{"formula": "Ba₂AlGe₂", "sg": "C2/m, No. 12", "xc": "r²SCAN", "enthalpy of formation [eV/atom]": -0.6}